Simulation summary

| crystal | space group | method | result |
|---|---|---|---|
| barium cadmium chloride BaCdCl4 | No. 125 | r²SCAN+rVV10 | Ba-site Vzz 3.18 ×10²¹ V/m²; Ba-site field-gradient asymmetry parameter 0.00; modulus of the barium nuclear quadrupole coupling e²Qq/h 18.2 MHz; highest Ba NQR frequency 9.09 MHz; Cd-site Vzz -5.24 ×10²¹ V/m²; Cd-site field-gradient asymmetry parameter 0.00 |
| Sr-Al-Sn compound Sr3Al2Sn3 | No. 63 | DFT (r2SCAN) | Al-site Vzz -0.53 ×10²¹ V/m²; Al-site field-gradient asymmetry parameter 0.91; modulus of the aluminum nuclear quadrupole coupling e²Qq/h 1.89 MHz; highest Al NQR frequency 0.508 MHz |
| Y2ScCBi | P4/mmm | DFT (r2SCAN) | Y-site Vzz -23.3 ×10²¹ V/m²; Y-site field-gradient asymmetry parameter 0.02; Sc-site Vzz -13.3 ×10²¹ V/m²; Sc-site field-gradient asymmetry parameter 0.00; modulus of the scandium nuclear quadrupole coupling e²Qq/h 70.9 MHz; highest Sc NQR frequency 15.2 MHz |
| 3R-tantalum carbosulfide | - | r²SCAN+rVV10 | Ta-site Vzz -7.99 ×10²¹ V/m²; Ta-site field-gradient asymmetry parameter 0.00; modulus of the tantalum nuclear quadrupole coupling e²Qq/h 612 MHz; highest Ta NQR frequency 131 MHz; C-site Vzz 0.07 ×10²¹ V/m²; C-site field-gradient asymmetry parameter 0.05 |
| Rb2Zn3GeP4 | No. 21 | DFT (r2SCAN) | Rb-site Vzz -2.20 ×10²¹ V/m²; Rb-site field-gradient asymmetry parameter 0.29; modulus of the rubidium nuclear quadrupole coupling e²Qq/h 7.11 MHz; highest Rb NQR frequency 3.60 MHz; Ge-site Vzz -2.09 ×10²¹ V/m²; Ge-site field-gradient asymmetry parameter 0.01 |
| C17H20O | Cc | r²SCAN+rVV10 | O-site Vzz 17.2 ×10²¹ V/m²; O-site field-gradient asymmetry parameter 0.85; modulus of the oxygen nuclear quadrupole coupling e²Qq/h 10.7 MHz; highest O NQR frequency 2.89 MHz |
| rubidium chromium fluoride Rb3CrF7 | No. 127 | r²SCAN+U | Cr-site Vzz -12.4 ×10²¹ V/m²; Cr-site field-gradient asymmetry parameter 0.09; modulus of the chromium nuclear quadrupole coupling e²Qq/h 45.0 MHz; highest Cr NQR frequency 22.5 MHz |
| Sr-La-Cu compound SrLa2Cu2 | No. 127 | DFT (r2SCAN) | Sr-site Vzz 4.23 ×10²¹ V/m²; Sr-site field-gradient asymmetry parameter 0.00; modulus of the strontium nuclear quadrupole coupling e²Qq/h 31.2 MHz; highest Sr NQR frequency 5.20 MHz; La-site Vzz 5.86 ×10²¹ V/m²; La-site field-gradient asymmetry parameter 0.64 |
| FeIr5 | Cm | DFT (r2SCAN) | Fe-site Vzz 1.05 ×10²¹ V/m²; Fe-site field-gradient asymmetry parameter 0.34 |
| magnesium rhodium osmium oxide MgRhOsO6 | No. 102 | DFT (r2SCAN) | Mg-site Vzz 0.46 ×10²¹ V/m²; Mg-site field-gradient asymmetry parameter 0.68; modulus of the magnesium nuclear quadrupole coupling e²Qq/h 2.23 MHz; highest Mg NQR frequency 0.620 MHz; Rh-site Vzz -1.82 ×10²¹ V/m² |
| RhOF | No. 59 | r²SCAN+rVV10 | F-site Vzz -13.5 ×10²¹ V/m²; F-site field-gradient asymmetry parameter 0.49 |
| Y-Cu-Ga compound YCu2Ga3 | No. 191 | DFT (r2SCAN) | Y-site Vzz 4.13 ×10²¹ V/m²; Y-site field-gradient asymmetry parameter 0.00; Cu-site Vzz -0.45 ×10²¹ V/m²; Cu-site field-gradient asymmetry parameter 0.00; modulus of the copper nuclear quadrupole coupling e²Qq/h 2.42 MHz; highest Cu NQR frequency 1.21 MHz |
| palladium copper antimonide Pd3CuSb8 | No. 148 | DFT (r2SCAN) | Pd-site Vzz -2.17 ×10²¹ V/m²; Pd-site field-gradient asymmetry parameter 0.39; modulus of the palladium nuclear quadrupole coupling e²Qq/h 34.6 MHz; highest Pd NQR frequency 10.1 MHz; Cu-site Vzz -0.99 ×10²¹ V/m²; Cu-site field-gradient asymmetry parameter 0.00 |
| lanthanum cobalt antimonide La5CoSb2 | No. 55 | r²SCAN+rVV10 | Co-site Vzz 14.7 ×10²¹ V/m²; Co-site field-gradient asymmetry parameter 0.23; modulus of the cobalt nuclear quadrupole coupling e²Qq/h 150 MHz; highest Co NQR frequency 31.9 MHz; Sb-site Vzz 3.48 ×10²¹ V/m²; Sb-site field-gradient asymmetry parameter 0.73 |
| tungsten manganese boride WMnB | No. 62 | DFT (r2SCAN) | W-site Vzz -5.09 ×10²¹ V/m²; W-site field-gradient asymmetry parameter 0.27; Mn-site Vzz 1.39 ×10²¹ V/m²; Mn-site field-gradient asymmetry parameter 0.67; modulus of the manganese nuclear quadrupole coupling e²Qq/h 11.1 MHz; highest Mn NQR frequency 3.11 MHz |
| strontium actinium vanadium oxide Sr3AcV2O8 | No. 5 | r²SCAN+U | Ac-site Vzz -18.3 ×10²¹ V/m²; Ac-site field-gradient asymmetry parameter 0.23 |
| holmium copper germanide HoCu2Ge2 | No. 139 | DFT (r2SCAN) | Cu-site Vzz -0.85 ×10²¹ V/m²; Cu-site field-gradient asymmetry parameter 0.00; modulus of the copper nuclear quadrupole coupling e²Qq/h 4.54 MHz; highest Cu NQR frequency 2.27 MHz; Ge-site Vzz 5.47 ×10²¹ V/m²; Ge-site field-gradient asymmetry parameter 0.00 |
| Sr-Pd-Zn-Al compound Sr2PdZnAl6 | No. 148 | DFT (r2SCAN) | Al-site Vzz -1.90 ×10²¹ V/m²; Al-site field-gradient asymmetry parameter 0.23; modulus of the aluminum nuclear quadrupole coupling e²Qq/h 6.74 MHz; highest Al NQR frequency 2.00 MHz |
| Tl2UGeS4 | P2/m | r²SCAN+rVV10 | Ge-site Vzz 1.39 ×10²¹ V/m²; Ge-site field-gradient asymmetry parameter 0.57; modulus of the germanium nuclear quadrupole coupling e²Qq/h 6.61 MHz; highest Ge NQR frequency 1.07 MHz |
| scandium germanide Sc4Ge3 | No. 220 | DFT (r2SCAN) | Sc-site Vzz -0.20 ×10²¹ V/m²; Sc-site field-gradient asymmetry parameter 0.00; modulus of the scandium nuclear quadrupole coupling e²Qq/h 1.05 MHz; highest Sc NQR frequency 0.225 MHz; Ge-site Vzz 5.70 ×10²¹ V/m²; Ge-site field-gradient asymmetry parameter 0.00 |
| sodium silver strontium bromide NaAgSrBr4 | No. 74 | r²SCAN+rVV10 | Sr-site Vzz 1.44 ×10²¹ V/m²; Sr-site field-gradient asymmetry parameter 0.81; modulus of the strontium nuclear quadrupole coupling e²Qq/h 10.6 MHz; highest Sr NQR frequency 1.67 MHz |
| RbMn4S8 | R-3m | DFT (r2SCAN) | Rb-site Vzz -5.49 ×10²¹ V/m²; Rb-site field-gradient asymmetry parameter 0.00; modulus of the rubidium nuclear quadrupole coupling e²Qq/h 17.7 MHz; highest Rb NQR frequency 8.86 MHz |
| Li3Nb4VO12 | P1 | r²SCAN+U | V-site Vzz 1.15 ×10²¹ V/m²; V-site field-gradient asymmetry parameter 0.31; modulus of the vanadium nuclear quadrupole coupling e²Qq/h 1.45 MHz; highest V NQR frequency 0.307 MHz |
| rubidium thallium copper chloride RbTl2CuCl5 | No. 97 | r²SCAN+U+rVV10 | Tl-site Vzz -9.45 ×10²¹ V/m²; Tl-site field-gradient asymmetry parameter 0.18; Cu-site Vzz -17.4 ×10²¹ V/m²; Cu-site field-gradient asymmetry parameter 0.08; modulus of the copper nuclear quadrupole coupling e²Qq/h 92.6 MHz; highest Cu NQR frequency 46.3 MHz |
| V-Ni-Pd compound VNiPd4 | No. 12 | DFT (r2SCAN) | V-site Vzz -1.50 ×10²¹ V/m²; V-site field-gradient asymmetry parameter 0.72; modulus of the vanadium nuclear quadrupole coupling e²Qq/h 1.89 MHz; highest V NQR frequency 0.383 MHz; Ni-site Vzz -2.35 ×10²¹ V/m²; Ni-site field-gradient asymmetry parameter 0.02 |
| Hf-Pd-Au compound HfPd6Au2 | No. 12 | DFT (r2SCAN) | Hf-site Vzz -2.99 ×10²¹ V/m²; modulus of the hafnium nuclear quadrupole coupling e²Qq/h 244 MHz; highest Hf NQR frequency 50.3 MHz |
| SmCrTeO6 | No. 163 | r²SCAN+U | O-site Vzz 9.65 ×10²¹ V/m²; O-site field-gradient asymmetry parameter 0.65; modulus of the oxygen nuclear quadrupole coupling e²Qq/h 5.98 MHz; highest O NQR frequency 1.68 MHz |
| C4H12F2Ga2N2O8P2 | P-1 | r²SCAN+rVV10 | N-site Vzz -2.14 ×10²¹ V/m²; N-site field-gradient asymmetry parameter 0.89; modulus of the nitrogen nuclear quadrupole coupling e²Qq/h 1.06 MHz; highest N NQR frequency 1.03 MHz; Ga-site Vzz -2.37 ×10²¹ V/m²; Ga-site field-gradient asymmetry parameter 0.53 |
| La2InBi4 | P-4m2 | r²SCAN+rVV10 | La-site Vzz -3.69 ×10²¹ V/m²; La-site field-gradient asymmetry parameter 0.66; modulus of the lanthanum nuclear quadrupole coupling e²Qq/h 18.4 MHz; highest La NQR frequency 3.76 MHz; In-site Vzz -2.82 ×10²¹ V/m²; In-site field-gradient asymmetry parameter 0.00 |
| calcium zinc aluminum oxide Ca3ZnAl4O10 | No. 29 | DFT (r2SCAN) | Zn-site Vzz 4.39 ×10²¹ V/m²; Zn-site field-gradient asymmetry parameter 0.84; modulus of the zinc nuclear quadrupole coupling e²Qq/h 13.0 MHz; highest Zn NQR frequency 3.52 MHz |
| In2TiBr2Cl4 | No. 12 | r²SCAN+U+rVV10 | Cl-site Vzz 6.35 ×10²¹ V/m²; Cl-site field-gradient asymmetry parameter 0.17; modulus of the chlorine nuclear quadrupole coupling e²Qq/h 12.5 MHz; highest Cl NQR frequency 6.30 MHz |
| rubidium lanthanum sulfide RbLaS2 | No. 166 | r²SCAN+rVV10 | Rb-site Vzz -4.56 ×10²¹ V/m²; Rb-site field-gradient asymmetry parameter 0.00; modulus of the rubidium nuclear quadrupole coupling e²Qq/h 14.7 MHz; highest Rb NQR frequency 7.36 MHz; La-site Vzz 6.26 ×10²¹ V/m²; La-site field-gradient asymmetry parameter 0.00 |